First-principles data

Within HSE06, HfPt3Pd4 (010) (Immm, no. 71) (6.0 Å film) is found to have a WF of 4.78 eV. A sheet of Ni2SnTe2 (P63/mmc) (1 layer) was studied in rev-vdW-DF2, where its WF equals 5.13 eV. Within r2SCAN, the (0001) surface of GdNi3 (R-3m) (ending in Gd over 3 Ni) is found to have a WF of 2.35 eV. La5CoAu2 (010) (Pbam, no. 55) (12.4 Å film) was studied in r2SCAN, where its WF equals 2.62 eV. The (100) surface of Au5Ag2 (C2/c) (12.8 Å film) was studied in HISS, where its WF equals 4.84 eV. Within PBEsol, Pd3InSn2 (100) (Cmcm, no. 63) (12.2 Å film) is found to have a WF of 4.55 eV. Within r2SCAN, SmFe2Ge2 (103) (I4/mmm, no. 139) is found to have a WF of 3.95 eV. Within r²SCAN+rVV10, RuIr4 (100) (I4/m, no. 87) (15.1 Å film) is found to have a WF of 5.20 eV. A (0001) film of MgAg3In3 (about 11 Å thick (on the ordered crystal's own axes), with Tl for the outermost In) was studied in HSE06 (remark: doubtful), where its WF equals 3.83 eV. Within r²SCAN+rVV10, the (110) surface of La3AlO (Pm-3m) (ending in half a plane of La over LaAlO) is found to have a WF of 2.77 eV. Within PBEsol, a (11-20)-oriented surface of vanadium(II) sulfide (VS) (P-6m2, no. 187) (9.3 Å film) is found to have a WF of 3.98 eV. Within r2SCAN, the (061) surface of Ta7Mo5 (Cmmm) is found to have a WF of 4.69 eV. Within r2SCAN, Sc3Au2Ga4 (001) (C2/m, no. 12) (7.3 Å film) is found to have a WF of 4.21 eV. A thin film exposing the (101) face of YNi2Cu4 (about 8 Å thick (on the ordered crystal's own axes)) was studied in HSE03, where its WF equals 4.45 eV. The (10-11) surface of Sc2MgO (R-3m) (ending in Sc over O) was studied in r2SCAN, where its WF equals 3.18 eV. Within r2SCAN, B2 LaZn (110) (terminated by LaZn over LaZn) is found to have a WF of 2.91 eV.